Computed values

Ag1 Cs2 Te4 V1 in Fddd, #70 / r2SCAN+rVV10 / volume of the conventional unit cell (64 atoms): 2470 Å³
Ag1 Br3 I2 Tl4 in C2/m, #12 / PET-MAD-S 1.6 (machine-learned potential) / unit cell volume (20 atoms): 740.4 Å³
Al1 Ga5 N3 P3 in Cm, #8 / r2SCAN+D3(BJ) / unit cell volume: 369.5 Å³ / number of atoms in the cell: 24
Ni3 Sr2 in Cmce, #64 / DFT-PBEsol / volume of the conventional unit cell (20 atoms): 387.9 Å³
O in Cmcm / PET-OMAD-S+D3(BJ) (machine-learned potential) / cell volume V: 101.0 Å³ / number of atoms in the cell: 8
As2 Ni8 Sn1 in P-1, #2 / DFT (r2SCAN) / conventional cell volume: 134.0 Å³ / number of atoms in the cell: 11
La2Pd6Zn in P-3m1 / r2SCAN+SOC / unit-cell volume (Z = 1): 170.2 Å³ / volume per atom: 18.91 Å³
ordered LiO4I0.5Br0.5 in I-4m2, #119 / DFT (r2SCAN) / unit cell volume (24 atoms): 322.0 Å³ / volume per atom: 13.42 Å³
FePCl8 in F-43m / DFT-PBE / unit-cell volume (Z = 4): 1449 Å³
half-Heusler YPdBi in F-43m / vdW-DF2 / unit cell volume (12 atoms): 334.3 Å³
cubic PbHfO3 / DFT (LDA) / unit cell volume: 68.07 Å³ / number of atoms in the cell: 5 / volume per atom: 13.61 Å³
Li1 N1 O4 Zn1 in I-4, #82 / r2SCAN+rVV10 / unit cell volume: 143.2 Å³ / number of formula units Z: 2 / volume per atom: 10.23 Å³
DySb3S6 in P21/m / r2SCAN+rVV10 / unit cell volume (Z = 2): 469.6 Å³
Ge3 Sb4 in P31c, #159 / DFT (r2SCAN) / cell volume (Z = 4): 883.3 Å³ / volume per atom: 31.55 Å³
cubic PbZrO3 / DFT (LDA) / volume of the unit cell: 69.32 Å³ / number of formula units Z: 1
Hf2 Se3 in C2/m, #12 / DFT (r2SCAN) / unit cell volume: 450.0 Å³ / number of formula units Z: 4
RhAl2 in Fm-3m / DFT-PBEsol / unit cell volume: 198.2 Å³ / number of formula units Z: 4
AlB2-type NbB2 in P6/mmm, #191 / DFT-PBEsol / unit-cell volume (Z = 1): 27.22 Å³
rocksalt SnSe / r2SCAN+rVV10 / cell volume V: 214.1 Å³ / number of atoms in the cell: 8
C1 Pb1 Zr3 in Cmcm, #63 / MACE-MPA-0 (machine-learned potential) / volume of the unit cell (20 atoms): 385.8 Å³
Ge1 Si1 Sr2 Zn2 in P-6m2, #187 / DFT (r2SCAN) / cell volume: 144.8 Å³ / number of formula units Z: 1 / volume per atom: 24.14 Å³
SrNiHf2O6 in P21 / r2SCAN+U / cell volume V (20 atoms): 239.4 Å³
BaSrPdGa in R3m / vdW-DF3-opt1 / cell volume V (hexagonal axes, 12 atoms): 412.4 Å³
Ba1 F5 Rh1 in C2/c, #15 / DFT (r2SCAN) / cell volume: 507.4 Å³ / number of formula units Z: 4